Calculated properties

HfIn6 (Fm-3m) was studied in WC, where its conventional cell volume (28 atoms) equals 682.3 Å³ and its volume per atom equals 24.37 Å³.

ReIn2H5 (I4mm) was studied in r2SCAN+rVV10, where its cell volume V equals 214.1 Å³ and its number of atoms in the cell equals 16.

TaTiWMo (F-43m) was studied in PBEsol, where its volume of the unit cell equals 255.1 Å³, its number of formula units Z equals 4 and its volume per atom equals 15.94 Å³.

Within LDA, PtGe (platinum monogermanide) (P2_13) is found to have a unit cell volume (Z = 4) of 125.7 Å³.